r²SCAN+U predicts that BaCuFeO3 [P2/c] has a volume of the conventional unit cell of 361.4 Å³ and a number of formula units Z of 4.
MACE-MPA-0 (machine-learned potential) predicts that YSi2NbO8 [No. 82] has a cell volume V of 249.7 Å³ and a number of formula units Z of 2.
LDA+SOC gives Si2GeSn [No. 156] a conventional cell volume of 93.83 Å³ and a number of formula units Z of 1.
DFT (r2SCAN) predicts that In2Si2O7 [No. 12] has a cell volume V (Z = 2) of 264.7 Å³.
DFT (r2SCAN) predicts that La2NiTiO6 [No. 225] (remark: not the ground state) has a volume of the unit cell of 475.3 Å³ and a number of formula units Z of 4.
r²SCAN+rVV10 predicts that SbSe2 [C2/m] has a unit cell volume (12 atoms) of 353.5 Å³ and a volume per atom of 29.46 Å³.
optB88-vdW gives Hf4TaN4 [No. 87] a unit cell volume of 225.7 Å³ and a number of atoms in the cell of 18.
r²SCAN+U gives Cu3Fe(PO4)4 [No. 6] a unit cell volume (Z = 1) of 296.9 Å³ and a volume per atom of 12.37 Å³.
DFT-LDA predicts that Mo2Ni [No. 164] has a conventional cell volume of 40.60 Å³, a number of formula units Z of 1 and a volume per atom of 13.53 Å³.
PET-MAD-S 1.6 (machine-learned potential) gives TiW3Ge8 [No. 6] a unit-cell volume of 190.0 Å³ and a number of formula units Z of 1.
DFT (r2SCAN) predicts that NbMnSi [P-62m] has a unit-cell volume (9 atoms) of 129.2 Å³.
DFT (r2SCAN) predicts that TiV5GaAl [Cmmm] has a volume of the unit cell (Z = 4) of 463.7 Å³.
r²SCAN+U gives In3MoO6 [No. 73] a conventional cell volume of 1039 Å³, a number of formula units Z of 8 and a volume per atom of 12.99 Å³.
DFT (r2SCAN) predicts that Y3BiO2S4 [No. 8] has a cell volume V of 398.9 Å³ and a number of atoms in the cell of 20.
hybrid DFT (HSE06) predicts that LaPtSi2 [No. 63] has a volume of the conventional unit cell of 311.6 Å³ and a number of formula units Z of 4.
r²SCAN+rVV10 gives La4BiTe3 [No. 166] a cell volume V (hexagonal axes, Z = 3) of 825.1 Å³.